Mo3ReS5Se3 in P3m1 (uniaxial strain ∥ [11-20]: +2.4%) was studied in r2SCAN+D3(BJ), where its calculated band gap equals 0.00 eV.